- Tl2SeBr2Cl4 in I4/mmm: r2SCAN+rVV10 E above hull 3 meV atom⁻¹, atomization energy per atom 2.51 eV/atom, ρ_calc 5.31 g/cm³, SOC-corrected formation energy -0.729 eV/atom
- Mg30TiVO32 in P4/mmm: r2SCAN+U E above hull 25 meV atom⁻¹, ρ_calc 3.70 g/cm³
- orthorhombic Mg2InSbN4 in Pmn21: r²SCAN E above hull 7 meV atom⁻¹, atomization energy per atom 3.89 eV/atom, ρ_calc 5.09 g/cm³, SOC-corrected formation energy -0.442 eV/atom
- monoclinic C15H21NO3 in P21: r2SCAN+rVV10 E above hull 184 meV atom⁻¹, atomization energy per atom 4.64 eV/atom, ρ_calc 1.37 g/cm³
- tetragonal RbCuMnTe2 in I-4m2: r2SCAN+rVV10 E above hull 0.0 meV atom⁻¹, atomization energy per atom 3.41 eV/atom, ρ_calc 5.44 g/cm³, SOC-corrected formation energy -0.718 eV/atom
- rhombohedral TlAtO3 in R3m: r²SCAN E above hull 10 meV atom⁻¹, ρ_calc 8.78 g/cm³, SOC-corrected formation energy -0.406 eV/atom
- orthorhombic Cr(OH)F in P212121: r2SCAN+U E above hull 109 meV atom⁻¹, ρ_calc 3.77 g/cm³
- monoclinic Ba3F8 in Cm: r²SCAN E above hull 74 meV atom⁻¹, atomization energy per atom 4.55 eV/atom, ρ_calc 4.83 g/cm³
- rhombohedral Sr2CaTeO6 in R-3: r²SCAN E above hull 7 meV atom⁻¹, atomization energy per atom 5.11 eV/atom, ρ_calc 5.22 g/cm³, SOC-corrected formation energy -2.603 eV/atom
- NaH6TeO6F in R3: r2SCAN+rVV10 E above hull 0.0 meV atom⁻¹, atomization energy per atom 3.71 eV/atom, ρ_calc 3.31 g/cm³, SOC-corrected formation energy -1.330 eV/atom
- tetragonal K2(N3)Cl in P4/mbm: r²SCAN E above hull 27 meV atom⁻¹, atomization energy per atom 3.74 eV/atom, ρ_calc 2.14 g/cm³
- orthorhombic CH6Br3CaN3 in Pnma: r2SCAN+rVV10 E above hull 24 meV atom⁻¹, atomization energy per atom 3.87 eV/atom, ρ_calc 2.36 g/cm³
- triclinic C31H26N2O4S2 in P1: r2SCAN+rVV10 E above hull 215 meV atom⁻¹, atomization energy per atom 5.13 eV/atom, ρ_calc 1.51 g/cm³
- rhombohedral Tl4Y3InS8 in R-3m: r2SCAN+rVV10 E above hull 24 meV atom⁻¹, atomization energy per atom 4.56 eV/atom, ρ_calc 5.96 g/cm³, SOC-corrected formation energy -1.418 eV/atom
- cubic ZrNiPb in F-43m: r²SCAN E above hull 0.0 meV atom⁻¹, atomization energy per atom 4.89 eV/atom, ρ_calc 9.97 g/cm³, SOC-corrected formation energy -0.503 eV/atom
- rhombohedral K3Ca3IO8 in R-3m: r²SCAN E above hull 41 meV atom⁻¹, atomization energy per atom 4.20 eV/atom, ρ_calc 3.24 g/cm³, SOC-corrected formation energy -2.008 eV/atom